Computed values

crystal & symmetry & theory & result \\
\hline
Ti5Ta4Nb2 & P-1 & DFT (r2SCAN) & formation energy relative to the convex hull 58 meV/atom; atomization energy per atom 6.14 eV atom⁻¹; density of states at the Fermi energy 1.41 per eV per atom; bare electronic specific heat coefficient γ 36.5 mJ/(mol K²); ρ 9.79 g/cm³; E_form (SOC) 0.050 eV atom⁻¹ \\
Ag2Mn(BO3)2 & R-3 & r2SCAN+U & CV,m at 50 K 40 J/(mol K); CV,m at 100 K 84 J/(mol K); CV,m at 200 K 146 J/(mol K); CV,m at 298 K 184 J/(mol K); CV,m at 600 K 238 J/(mol K); CV,m at 1000 K 260 J/(mol K) \\
Ca2STe & R-3m & DFT-PBEsol & wavenumber of the lowest-lying optical phonon at the Brillouin zone centre (negative if imaginary) 127.0 1/cm; average linear CTE at 300 K 15.07 ppm/K; linear thermal expansion coefficient perpendicular to the c axis at 300 K 16.08 ppm/K; linear thermal expansion coefficient parallel to the c axis at 300 K 13.05 ppm/K; macroscopic Grüneisen parameter at 300 K 1.504; Cp at 300 K 96.60 J/(mol K) \\
Ca2SnPtO6 & C2/m & PET-OMAD-S (machine-learned potential) & average linear CTE at 300 K 9.119 ppm/K; macroscopic Grüneisen parameter at 300 K 1.412; Cp at 300 K 197.7 J/(mol K); entropy at 298.15 K 191.4 J/(mol K) \\
Fr2RaZn3F12 & R-3m & DFT (r2SCAN) & formation energy relative to the convex hull 0.0 meV/atom; density of states at the Fermi energy 0.23 per eV per atom; bare electronic specific heat coefficient γ 9.7 mJ/(mol K²); ρ 5.96 g/cm³; E_form (SOC) -2.686 eV atom⁻¹ \\
RuFeIr4 & Pmmm & PBEsol+DMFT & γ 25.326 mJ/(mol K²) \\
Cs2PtH4 & P4_2/mnm & DFT (r2SCAN) & vibrational entropy at 50 K 56.0 J/(mol K); vibrational entropy at 100 K 102.9 J/(mol K); vibrational entropy at 200 K 158.9 J/(mol K); vibrational entropy at 298 K 198.1 J/(mol K); vibrational entropy at 600 K 282.1 J/(mol K); vibrational entropy at 1000 K 357.0 J/(mol K) \\
SrIr2Si2 & Fddd & DFT (r2SCAN) & formation energy relative to the convex hull 10 meV/atom; atomization energy per atom 6.03 eV atom⁻¹; density of states at the Fermi energy 0.25 per eV per atom; bare electronic specific heat coefficient γ 2.95 mJ/(mol K²); ρ 9.10 g/cm³; E_form (SOC) -0.939 eV atom⁻¹ \\